formula	space group	theory	result
Ba5Mg4Au4	I4/m	r²SCAN	ρλ figure of merit along the worst transport axis 27.8 ×10⁻¹⁶ Ω m²
BiMo6Se8	R-3	r²SCAN	ρλ figure of merit along the worst transport axis 63.5 ×10⁻¹⁶ Ω m²
SmPd2Ge2	I4/mmm	r²SCAN	ρλ figure of merit along the worst transport axis 15.1 ×10⁻¹⁶ Ω m²
ZrIn5	Cm	r²SCAN	ρλ figure of merit along the worst transport axis 19.7 ×10⁻¹⁶ Ω m²
Ca2Ir4SnGe3	P-4m2	r²SCAN	ρλ figure of merit along the worst transport axis 50.6 ×10⁻¹⁶ Ω m²
Mo6Fe11C5	C2/m	r²SCAN	ρλ figure of merit along the worst transport axis 21.8 ×10⁻¹⁶ Ω m²; spin polarization of the current 0.0 %
VRh8Pt2	P-1	r²SCAN	ρλ figure of merit along the worst transport axis 9.14 ×10⁻¹⁶ Ω m²
La2PtAuZn4	Amm2	r²SCAN	ρλ figure of merit along the worst transport axis 22.5 ×10⁻¹⁶ Ω m²
Ti3Au2Al3	Pmmm	r²SCAN	ρλ figure of merit along the worst transport axis 43.9 ×10⁻¹⁶ Ω m²
Ca2ScRh7P3	I-4m2	r²SCAN	ρλ figure of merit along the worst transport axis 54.1 ×10⁻¹⁶ Ω m²
Sr3Pd2P3	Cmcm	r²SCAN	ρλ figure of merit along the worst transport axis 88.1 ×10⁻¹⁶ Ω m²
La2RhPdP2	P-6m2	r²SCAN	ρλ figure of merit along the worst transport axis 471 ×10⁻¹⁶ Ω m²
Ag9Au2Sn	P4/mmm	r²SCAN	ρλ figure of merit along the worst transport axis 13.2 ×10⁻¹⁶ Ω m²
Ti2Zn3	I4/mmm	r²SCAN	ρλ figure of merit along the worst transport axis 31.5 ×10⁻¹⁶ Ω m²
BaPdAuGe2	P4/nmm	r²SCAN	ρλ figure of merit along the worst transport axis 40.9 ×10⁻¹⁶ Ω m²
SrCaSn	P6_3/mmc	r²SCAN	ρλ figure of merit along the worst transport axis 154 ×10⁻¹⁶ Ω m²
ScMg3Pt12	P4/mmm	r²SCAN	ρλ figure of merit along the worst transport axis 11.7 ×10⁻¹⁶ Ω m²
La3Pd13B2	P6/mmm	r²SCAN	ρλ figure of merit along the worst transport axis 26.1 ×10⁻¹⁶ Ω m²
Mg5Pd4Zn4	I4/m	r²SCAN	ρλ figure of merit along the worst transport axis 14.7 ×10⁻¹⁶ Ω m²
CoNbTe5	Cmcm	r²SCAN+rVV10	ρλ figure of merit along the worst transport axis 51.4 ×10⁻¹⁶ Ω m²
Cu5Zn3	P4/mmm	r²SCAN	ρλ figure of merit along the worst transport axis 9.07 ×10⁻¹⁶ Ω m²
NbPt8	I4/mmm	r²SCAN	ρλ figure of merit along the worst transport axis 8.54 ×10⁻¹⁶ Ω m²
TaW2Fe9	R-3m	r²SCAN	ρλ figure of merit along the worst transport axis 15.8 ×10⁻¹⁶ Ω m²; spin polarization of the current 18 %
Ca2Pt3AlSi4	P-4m2	r²SCAN	ρλ figure of merit along the worst transport axis 20.9 ×10⁻¹⁶ Ω m²